According to r²SCAN+D3(BJ), Fr2TiCl6 in Fm-3m has a unit cell volume (36 atoms) of 1117 Å³. According to hybrid DFT (HSE06), Co3AgCu2 in Pm has a unit cell volume (Z = 1) of 79.70 Å³. At the DFT (r2SCAN) level, Zr4Co3NiSi4 in Pm shows a volume of the conventional unit cell (Z = 1) of 176.2 Å³. According to OFR2, BaAg5 in P6/mmm has a unit cell volume (Z = 1) of 131.1 Å³ and a volume per atom of 21.85 Å³.